Computed values

| formula | space group | case | theory | remark | result |
|---|---|---|---|---|---|
| hafnium nickel germanide Hf<sub>3</sub>Ni<sub>4</sub>Ge<sub>4</sub> | Immm | - | r2SCAN | - | elastic shear modulus 96 GPa; elastic modulus 244 GPa |
| zinc ruthenium oxide ZnRuO<sub>4</sub> | P2/c | - | r2SCAN | - | elastic stiffness constant C<sub>46</sub> 1.4 GPa |
| ordered Ba<sub>0.5</sub>Ca<sub>0.5</sub>Te<sub>2</sub> | P4/nbm | n-type conduction | r2SCAN with spin–orbit coupling | The undoped crystal's own electrons and holes change the coefficient by 10 μV/K or more up to 10¹⁹ per cm³ at 600 K and up to 10²⁰ at 900 K, and the second set's often at heavier doping and lower temperature too. Those values hang on the gap, and on giving electrons and holes the same relaxation time. r2SCAN usually makes a gap too narrow. HSE06 gives these bands a gap of 0.80 eV | peak relaxation-time-normalized power factor at 300 K 43 ×10¹⁰ W/(m K² s); peak relaxation-time-normalized power factor at 600 K 110 ×10¹⁰ W/(m K² s); peak relaxation-time-normalized power factor at 900 K 150 ×10¹⁰ W/(m K² s) |
| rubidium calcium chloride Rb<sub>3</sub>Ca<sub>2</sub>Cl<sub>7</sub> | I4/mmm | - | r2SCAN+rVV10 | - | volume per atom 31.5 Å^3/atom |
| Ni2FeAl | Fm-3m | - | r2SCAN | - | CIELAB lightness L* 77; CIE 1976 a* coordinate -1; CIE 1976 b* coordinate -7; CIE 1976 a,b chroma 7 |
| yttrium scandium nitride YScN<sub>2</sub> | R-3m | n-type conduction | HSE06 with spin–orbit coupling | - | peak relaxation-time-normalized power factor at 300 K 9.7 ×10¹⁰ W/(m K² s); peak relaxation-time-normalized power factor at 600 K 26 ×10¹⁰ W/(m K² s); peak relaxation-time-normalized power factor at 900 K 47 ×10¹⁰ W/(m K² s) |
| C<sub>15</sub>H<sub>14</sub>BrN<sub>2</sub>O<sub>3</sub>V | Pc | - | r2SCAN+rVV10 | - | principal EFG component V<sub>zz</sub> at the V site -6.05 ×10²¹ V/m²; V-site field-gradient asymmetry parameter 0.94; magnitude of the V quadrupole coupling constant 7.61 MHz; highest V NQR frequency 1.48 MHz; principal EFG component V<sub>zz</sub> at the Br site 75.6 ×10²¹ V/m²; Br-site field-gradient asymmetry parameter 0.08 |
| CdZnGe<sub>2</sub>P<sub>4</sub> | I-4 | - | HSE06 | - | calculated VBM–CBM gap 1.86 eV |
| lanthanum aluminum sulfide LaAlS<sub>3</sub> | R-3c | - | PBEsol | doubtful: the cell is unstable against strain in DFT | G<sub>VRH</sub> 18.82 GPa; Young's modulus (Voigt–Reuss–Hill average) 52.71 GPa; elastic modulus C<sub>11</sub> 137.2 GPa; elastic modulus C<sub>12</sub> 83.96 GPa; elastic modulus C<sub>13</sub> 57.90 GPa; elastic modulus C<sub>33</sub> 125.0 GPa |
| GeAs<sub>2</sub>Te<sub>4</sub> | R-3m | iron atom occupying a germanium lattice site, doped with 14.3% iron | r2SCAN+rVV10 | - | M<sub>tot</sub> per cell 4 μ_B; largest on-site spin moment 3.325 μ_B |
| Sc3RhS6 | R-3 | - | r2SCAN | - | occupation n_3d per Sc atom 1.6; occupation n_4d per Rh atom 7.7; centroid of the occupied Rh 4d PDOS (E<sub>VBM</sub> = 0) -2.76 eV; occupation n_3p per S atom 4.7; centroid of the occupied S 3p PDOS (E<sub>VBM</sub> = 0) -2.61 eV |
| Ca<sub>2</sub>GaSn<sub>4</sub> intermetallic | I4/mmm | - | r2SCAN | - | magnitude of the Ga quadrupole coupling constant 20.2 MHz; highest Ga NQR frequency 10.1 MHz; principal EFG component V<sub>zz</sub> at the Sn site -12.9 ×10²¹ V/m²; Sn-site field-gradient asymmetry parameter 1 |